Simulation summary

DFT (r2SCAN) run on aluminum arsenate (P3121) finished: largest principal effective mass of holes = 17.98 m_e, vertical energy spacing from the valence band edge to the next band below = 0.28 eV, minimum splitting between the top two valence bands near the VBM = 0.00 eV, absolute VBM offset between spin channels = 0.00 eV